Simulation summary

## Ta<sub>3</sub>Nb<sub>3</sub>As<sub>3</sub>Sb<sub>2</sub>P in C2, pressurized to 4 GPa
DFT-PBEsol results
calculated energy gap: 0.00 eV

## C<sub>8</sub>H<sub>6</sub>Br<sub>2</sub>O<sub>4</sub> in P2<sub>1</sub>/c
DFT-HSE06 results
calculated energy gap: 2.09 eV

## Ti<sub>3</sub>Ni<sub>2</sub>Zn<sub>3</sub> in P-62m
PBEsol+DMFT results
calculated energy gap: 0.00 eV

## BaSrAuN in Cmcm
DFT-HSE06 results
calculated energy gap: 0.13 eV